First-principles data

Cu1 Np1 O1 P1 in P4/nmm, no. 129, +2.4% uniaxial strain parallel to [001] by PBEsol+SOC => net magnetic moment μ 0.67 μB per atom
K2 S4 Zn3 in P2/c, no. 13 by DFT-r2SCAN => net magnetic moment μ 0.00 μB per atom
Ga2 Mn2 S5 in P-3m1, no. 164 by r²SCAN+rVV10 => net magnetic moment μ 0.00 μB per atom
Ga1 Sn1 Ti1 in I4/mmm, no. 139 by DFT-r2SCAN => net magnetic moment μ 0.00 μB per atom
Ag3 Co6 Ru1 in P3m1, no. 156 by DFT-HSE06 => net magnetic moment μ 1.43 μB per atom
Ag2 Mn2 Ni1 O6 in R3, no. 146 by AM05 => net magnetic moment μ 0.18 μB per atom
Al2 S4 Se1 Si1 in Imm2, no. 44 by DFT-r2SCAN => net magnetic moment μ 0.00 μB per atom
Hf1 S1 Se7 V3 in Cm, no. 8 by rVV10 => net magnetic moment μ 0.27 μB per atom
Ge3 La5 in P63/mcm, no. 193 by DFT-r2SCAN => net magnetic moment μ 0.33 μB per atom
Co1 O6 Pd3 in Cmmm, no. 65 by r²SCAN+U => net magnetic moment μ 0.00 μB per atom
Ca6 O8 Pu1 in Fm-3m, no. 225 by DFT-r2SCAN => net magnetic moment μ 0.27 μB per atom
Ba2 Ge2 O7 Pb1 in P-1, no. 2 by r²SCAN+rVV10 => net magnetic moment μ 0.00 μB per atom
Fe3 Ta2 Zr1 in P4/mmm, no. 123 by MN15-L (remark: doubtful) => net magnetic moment μ 0.21 μB per atom
Cu2 O4 Y1 in I41/a, no. 88 by BLYP (remark: doubtful: the run may have ended in a false, metastable or unconverged electronic or spin state) => net magnetic moment μ 0.00 μB per atom
ThPo7O16 in Fm-3m by DFT-r2SCAN => net magnetic moment μ 0.00 μB per atom
Pt10FeNi in P2/m by DFT-HSE06 (remark: not the ground state) => net magnetic moment μ 0.71 μB per atom
Ge2 Se1 Te1 in R-3m, no. 166 by DFT-r2SCAN => net magnetic moment μ 0.00 μB per atom
Gd3 Ni2 Rh2 Si4 in Immm, no. 71 by DFT-r2SCAN => net magnetic moment μ 0.00 μB per atom
Co3PtCu in R3m, at 2.5 GPa by TM => net magnetic moment μ 1.09 μB per atom
Fe1 Mn1 Zn2 in I4/mmm, no. 139 by DFT-r2SCAN => net magnetic moment μ 1.46 μB per atom
MnCo4Ga3 in R-3m, -3.6% biaxial strain in the (0001) plane by v2-sregTM => net magnetic moment μ 0.61 μB per atom
BaSr2CaSnSeS4 in Cmc21 by r²SCAN+rVV10 => net magnetic moment μ 0.00 μB per atom
Co4NiGa5 in P4/mmm by DFT-r2SCAN => net magnetic moment μ 0.00 μB per atom
Co3Ru2 in P4/mmm by vdW-DF-cx => net magnetic moment μ 0.56 μB per atom
Ag3 Ni1 Rh2 in C2/m, no. 12 by DFT-r2SCAN => net magnetic moment μ 0.40 μB per atom
Fe1 N1 P1 Th1 in P4/nmm, no. 129 by DFT-r2SCAN => net magnetic moment μ 0.00 μB per atom
Cs1 Pt2 Te3 in R-3m, no. 166 by r²SCAN+rVV10 => net magnetic moment μ 0.00 μB per atom
Mg1 O4 Sr3 in Pmmm, no. 47 by r²SCAN+U => net magnetic moment μ 0.00 μB per atom
defect chalcopyrite ZnIn2Te4 by r²SCAN+rVV10 => net magnetic moment μ 0.00 μB per atom
Cu1 Li4 Mn3 O16 P4 in Pm, no. 6 by r²SCAN+U => net magnetic moment μ 0.14 μB per atom
Gd1 H2 N1 O5 in P21, no. 4 by r²SCAN+rVV10 => net magnetic moment μ 0.00 μB per atom
Gd2GePo in R-3m by r²SCAN+rVV10 => net magnetic moment μ 0.00 μB per atom